{"formula": "GeSiO₃", "sg": "R3̄, no. 148", "xc": "strained cells' stresses (r2SCAN+rVV10)", "longitudinal modulus used as AMSET input [GPa]": 106}
{"formula": "Ba₂Zn₂Sb₂O", "sg": "P6₃/mmc, no. 194", "xc": "strained cells' stresses (r2SCAN)", "longitudinal modulus used as AMSET input [GPa]": 94}